Formula  Space group  Theory  Cohesive energy density (CED) from diffusion quantum Monte Carlo [eV/Å³]
orthorhombic boron oxide  Cmc21  derived from r2SCAN and from diffusion Monte Carlo on cohesion (with LDA's fixed nodes)  0.897